Crystal & Space group & Theory & Result \\
\hline
rhombohedral Al2MgO6Sn & R3 & r²SCAN & cell volume V (hexagonal axes) 293.1 Å³; number of formula units Z 3 \\
cubic O7Os2Sr2 & Fd-3m & r²SCAN & cell volume V (88 atoms) 1147 Å³ \\
monoclinic N3TiZr2 & P2/m & GGA-PBE & cell volume V 136.6 Å³; number of formula units Z 2 \\
WC-type tantalum carbide & P-6m2 & MACE-MPA-0 (machine-learned potential) & cell volume V 23.20 Å³; number of formula units Z 1 \\
monoclinic AsNbPTa & Cm & GGA-PBEsol & cell volume V 260.8 Å³; number of formula units Z 4 \\
monoclinic Br4MnNaTl & P21/m & r2SCAN+U+rVV10 & cell volume V (14 atoms) 432.6 Å³ \\
Ti2NAs & P63/mmc & GGA-PBEsol & cell volume V (8 atoms) 100.1 Å³; volume per atom 12.51 Å³ \\
ZrN & P63/mmc & GGA-PBE & cell volume V 48.49 Å³; number of atoms in the cell 4; volume per atom 12.12 Å³ \\
trigonal CdMg2Te4Zn & P3m1 & GGA-PBEsol & cell volume V 257.5 Å³; number of formula units Z 1; volume per atom 32.19 Å³ \\
orthorhombic PtSi2Zr2 & Immm & r2SCAN+rVV10 & cell volume V (10 atoms) 168.1 Å³; volume per atom 16.81 Å³ \\
trigonal B6Ta & P3m1 & r²SCAN & cell volume V (Z = 3) 180.6 Å³; volume per atom 8.600 Å³ \\
cubic AuCu4Sc & F-43m & r²SCAN & cell volume V 329.8 Å³; number of formula units Z 4; volume per atom 13.74 Å³ \\
monoclinic As8BGa7 & Pm & MACE-MPA-0 (machine-learned potential) & cell volume V (Z = 1) 359.2 Å³; volume per atom 22.45 Å³ \\
triclinic Cu16O24RuSi7 & P1 & B3LYP & cell volume V 674.9 Å³; number of atoms in the cell 48; volume per atom 14.06 Å³ \\
tetragonal Ba3N2NiO & P4/mmm & SOGGA & cell volume V (7 atoms) 142.9 Å³; volume per atom 20.42 Å³ \\
hexagonal Ba3Ca & P-6m2 & SevenNet-0 (machine-learned potential) & cell volume V 236.1 Å³; number of formula units Z 1 \\
Sn5STe4 & R3m & SevenNet-l3i5 (machine-learned potential) & cell volume V (hexagonal axes, 30 atoms) 942.0 Å³ \\
hexagonal FeSb2Zr6 & P-62m & HISS & cell volume V (9 atoms) 189.2 Å³; volume per atom 21.02 Å³ \\
orthorhombic BaF2 & Pnma & GGA-PBE & cell volume V (Z = 4) 224.7 Å³ \\
rhombohedral Al2BaHfO6 & R32 & r2SCAN+D3(BJ)-ATM & cell volume V (hexagonal axes) 322.1 Å³; number of formula units Z 3 \\
Li2Au6Ga & P42/mnm & r²SCAN & cell volume V (Z = 2) 289.8 Å³; volume per atom 16.10 Å³ \\
rhombohedral HI2K & R-3m & optPBE-vdW & cell volume V (hexagonal axes, Z = 3) 543.8 Å³; volume per atom 45.32 Å³ \\
monoclinic Se2SnTe2Zr & C2/m & optB88-vdW & cell volume V 364.2 Å³; number of atoms in the cell 12 \\
orthorhombic F8TeTi & Pbca & r2SCAN+rVV10 & cell volume V (Z = 8) 1114 Å³ \\
cubic AlPtRuZn & F-43m & r²SCAN & cell volume V 217.3 Å³; number of atoms in the cell 16 \\
tetragonal BiPTl2 & I-42d & PET-OMAD-S (machine-learned potential) & cell volume V (16 atoms) 527.2 Å³ \\
orthorhombic AlGaLi2O4 & C2221 & MACE-MPA-0 (machine-learned potential) & cell volume V (32 atoms) 362.4 Å³; volume per atom 11.32 Å³ \\
trigonal BaCl6CrCs & P312 & r2SCAN+U+rVV10 & cell volume V (Z = 1) 317.5 Å³ \\
LaYGaAl & F-43m & HSE12 & cell volume V 401.1 Å³; number of atoms in the cell 16 \\
LuScIn2N4 & P2/m & GGA-PBEsol & cell volume V 99.07 Å³; number of formula units Z 1; volume per atom 12.38 Å³ \\
LuO(OH) & Pmn21 & r²SCAN & cell volume V 86.96 Å³; number of formula units Z 2; volume per atom 10.87 Å³ \\
monoclinic Au2S3Si & Cc & r2SCAN-L & cell volume V 531.2 Å³; number of formula units Z 4; volume per atom 22.13 Å³ \\